{"formula": "Sr2LaTaAs4", "sg": "C2/m", "xc": "PBE", "unit cell volume [Å³]": 427.0, "number of atoms in the cell": 16, "volume per atom [Å³]": 26.69}
{"formula": "Cs2Tl3I7", "sg": "P4/mmm, #123", "xc": "r2SCAN+rVV10", "unit cell volume (12 atoms) [Å³]": 563.3}
{"formula": "Sb2AsS4Cl", "sg": "C2/m, #12", "xc": "r2SCAN+rVV10", "unit cell volume (Z = 4) [Å³]": 762.9}
{"formula": "NbCu2Ga5", "sg": "I4/mmm, #139", "xc": "r2SCAN", "unit cell volume (Z = 2) [Å³]": 233.6}
{"formula": "Zr2In2Pb5C", "sg": "R-3m, #166", "xc": "r2SCAN", "unit cell volume (hexagonal axes, Z = 3) [Å³]": 751.2, "volume per atom [Å³]": 25.04}
{"formula": "Sr2SnO(PO4)2", "sg": "C2/c, #15", "xc": "r2SCAN", "unit cell volume [Å³]": 710.1, "number of atoms in the cell": 56}
{"formula": "RbLaS2", "sg": "R-3m, #166", "xc": "PET-OMAD-S (machine-learned potential)", "unit cell volume (hexagonal axes, 12 atoms) [Å³]": 356.8}
{"formula": "B2O3-I", "xc": "r2SCAN", "unit cell volume [Å³]": 137.1, "number of formula units Z": 3}
{"formula": "TiWRu3CoNi2", "sg": "P-4m2, #115", "xc": "PET-OMat-S (machine-learned potential)", "unit cell volume (8 atoms) [Å³]": 104.4}
{"formula": "VPd2Ag", "sg": "P4/mmm, #123", "xc": "r2SCAN", "unit cell volume (Z = 1) [Å³]": 61.08}
{"formula": "Ca3Mn2(CN2)5", "sg": "C2/m, #12", "xc": "r2SCAN+rVV10", "unit cell volume (40 atoms) [Å³]": 518.0}
{"formula": "D019 MoCo3", "sg": "P63/mmc", "xc": "EAM (force field)", "unit cell volume [Å³]": 97.70, "number of formula units Z": 2, "volume per atom [Å³]": 12.21}